[PBE+D3(BJ)] SbVP2Cl2 (P-6m2): volume of the unit cell (6 atoms) = 130.4 Å³, volume per atom = 21.74 Å³
[r²SCAN+rVV10] C19H17NS (P-1): volume of the unit cell (Z = 2) = 700.7 Å³
[r2SCAN] Er2O2(CN2) (P-3m1): volume of the unit cell = 93.73 Å³, number of atoms in the cell = 7, volume per atom = 13.39 Å³
[PBEsol] Ir4Co (R-3m): volume of the unit cell (hexagonal axes, 15 atoms) = 201.9 Å³